DFT results

| formula | symmetry | method | result |
|---|---|---|---|
| LiPbSb | P4/nmm, #129 | r2SCAN+rVV10 | main component Vzz of the EFG tensor at Sb 4.84 ×10²¹ V/m²; EFG asymmetry parameter η at the Sb site 0.00; Sb quadrupolar coupling magnitude 63.5 MHz; position of the highest-frequency peak in the antimony NQR spectrum 19.1 MHz |
| Zr₂Ge | P4/nmm, #129 | PBEsol+SOC | computed energy gap 0.00 eV |
| Ag₂CuHF₆ | Pmn2₁, #31 | DFT-r2SCAN | E_form -1.49 eV per atom |
| Zr₃SiC | Pm-3m, #221 | DFT-HSE06 | lowest optical phonon frequency at Γ (imaginary shown as negative) -55.02 cm^-1 |